Calculations on AlFe6Ga2 (space group C2/m, No. 12) with r2SCAN yield a total magnetic moment of 15.15 μB/formula unit.
With HSE06, we obtain for La16Mo7O48W (space group Cm, No. 8) a net magnetic moment of 0.00 μB/formula unit.